crystal & space group & case & method & remark & result \\
\hline
Mg$_4$Zn$_3$O$_7$ & R-3m, No. 166 & at p = 8 GPa & LAK & - & reciprocal of the direction-averaged inverse hole effective mass 1.282 m₀ \\
PbTa2O6 & P4/mmm & - & SOGGA & doubtful & reciprocal of the direction-averaged inverse hole effective mass 1.030 m₀ \\
CO2 & C2/c & at 1.5 GPa & rVV10 & - & reciprocal of the direction-averaged inverse hole effective mass 2.733 m₀ \\
Ba2SnO4 & Fddd & - & SCAN+rVV10 & doubtful & reciprocal of the direction-averaged inverse hole effective mass 1.917 m₀ \\
ordered PtI$_{0.5}$Br$_{1.5}$ & P1, No. 1 & - & r2SCAN & doubtful & reciprocal of the direction-averaged inverse hole effective mass 2.421 m₀ \\
C12H16CdN2S8 & C2/m & +1.6% biaxial strain in the (010) plane & r2SCAN+D3(BJ) & doubtful & reciprocal of the direction-averaged inverse hole effective mass 2.933 m₀ \\
Ca$_2$HfTiO$_6$ & I4/m, No. 87 & at p = 6 GPa & r2SCAN & doubtful & reciprocal of the direction-averaged inverse hole effective mass 0.730 m₀ \\
Bi$_3$SbP$_4$S$_4$ & P1, No. 1 & - & mTASK & - & reciprocal of the direction-averaged inverse hole effective mass 0.454 m₀ \\
Zn$_2$Al$_2$N$_2$SO & Pm, No. 6 & constrained to the Zn$_2$Ga$_2$N$_2$SO lattice & vdW-DF-C09 & - & reciprocal of the direction-averaged inverse hole effective mass 0.527 m₀ \\
KRb2InCl6 & R-3 & - & PBEsol & doubtful & reciprocal of the direction-averaged inverse hole effective mass 2.896 m₀ \\
ordered HfS$_{0.25}$Se$_{1.75}$ & P3m1, No. 156 & - & rVV10 & - & reciprocal of the direction-averaged inverse hole effective mass 0.266 m₀; G$_{VRH}$ 23.49 GPa; VRH Young's modulus 58.00 GPa; stiffness matrix element C11 115.5 GPa; stiffness matrix element C12 24.30 GPa \\
SrZn$_2$O$_3$ & Immm, No. 71 & - & AK13 & - & reciprocal of the direction-averaged inverse hole effective mass 1.157 m₀ \\
Cs$_2$TaOCl$_5$ & I4mm, No. 107 & - & LDA & - & reciprocal of the direction-averaged inverse hole effective mass 1.828 m₀ \\
ordered Mg$_{0.8}$Cd$_{0.2}$S & R3m, No. 160 & - & PBEsol & - & reciprocal of the direction-averaged inverse hole effective mass 0.598 m₀; G$_{VRH}$ 17.98 GPa; VRH Young's modulus 48.95 GPa; stiffness matrix element C11 89.46 GPa; stiffness matrix element C12 46.81 GPa \\
Fr$_2$Se$_3$ & Cmc2$_1$, No. 36 & - & r2SCAN+D3(BJ)-ATM+SOC & - & reciprocal of the direction-averaged inverse hole effective mass 2.261 m₀ \\
TaNb$_2$VO$_{10}$ & Cm, No. 8 & at p = 6 GPa & PBEsol & - & reciprocal of the direction-averaged inverse hole effective mass 1.746 m₀ \\